Computed values

We ran r²SCAN+rVV10 on CuBr2 (space group #12) (at 300 K) and found that its median free path (heat carriers) is 17 nm, its median speed (heat carriers) is 2.4 km/s and its median lifetime (heat carriers) is 7.1 ps.

When Ba3ZrSn2O9 (space group #164) (at 600 K) is calculated with DFT (r2SCAN), the median free path (heat carriers) is 8.4 nm, the median speed (heat carriers) is 3.1 km/s and the median lifetime (heat carriers) is 3.5 ps.

When Sm3NiGaS7 (space group #173) (at 300 K) is calculated with DFT (r2SCAN), the median free path (heat carriers) is 31 nm, the median speed (heat carriers) is 2.2 km/s and the median lifetime (heat carriers) is 14 ps.

We ran r²SCAN+rVV10 on SnGe3S4 (space group Pm) (at 300 K) and found that its median free path (heat carriers) is 22 nm, its median speed (heat carriers) is 1.9 km/s and its median lifetime (heat carriers) is 9.9 ps.

When Ba3Fe2NbO9 (space group P-3m1) (at 300 K) is calculated with r²SCAN+U, the median free path (heat carriers) is 13 nm, the median speed (heat carriers) is 3.2 km/s and the median lifetime (heat carriers) is 4.3 ps.

When BaAl(BO3)F2 (space group #190) (at 300 K) is calculated with DFT (r2SCAN), the median free path (heat carriers) is 15 nm, the median speed (heat carriers) is 2.6 km/s and the median lifetime (heat carriers) is 5.9 ps.

When BaSbO2Cl (space group Cmcm) (at 300 K) is calculated with DFT (r2SCAN), the median free path (heat carriers) is 18 nm, the median speed (heat carriers) is 2.2 km/s and the median lifetime (heat carriers) is 9.9 ps.

When Lu2Co(SO4)2(TeO3)2 (space group #2) (at 300 K) is calculated with r²SCAN+U, the median free path (heat carriers) is 35 nm, the median speed (heat carriers) is 2.2 km/s and the median lifetime (heat carriers) is 12 ps.